DFT results

Li3Mn2TaS6 in #12 by r2SCAN => binding energy per atom relative to free atoms (SOC included) 4.30 eV/atom
sodium hexafluoroplatinate in #136 by r2SCAN => binding energy per atom relative to free atoms (SOC included) 3.72 eV/atom